ZnFeF4 [Cmmm, #65]
functional: r²SCAN+U
vibrational entropy (50 K): 9.6 J/(mol K)
vibrational entropy (100 K): 39.0 J/(mol K)
vibrational entropy (200 K): 100.8 J/(mol K)
vibrational entropy (298 K): 148.8 J/(mol K)
vibrational entropy (600 K): 245.4 J/(mol K)
vibrational entropy (1000 K): 320.4 J/(mol K)

NaSr3RuO6 [R-3c, #167]
functional: r2SCAN meta-GGA
vibrational entropy (50 K): 14 J/(mol K)
vibrational entropy (100 K): 62 J/(mol K)
vibrational entropy (200 K): 164 J/(mol K)
vibrational entropy (298 K): 248 J/(mol K)
vibrational entropy (600 K): 420 J/(mol K)
vibrational entropy (1000 K): 556 J/(mol K)